Ca₃Ti₈S₁₆ in C2/m
functional: r2SCAN
volume: 21.1 Å3/atom